We ran SevenNet-0 (machine-learned potential) on rhombohedral bismuth and found that its unit-cell volume (hexagonal axes) is 215.5 Å³, its number of atoms in the cell is 6 and its volume per atom is 35.92 Å³.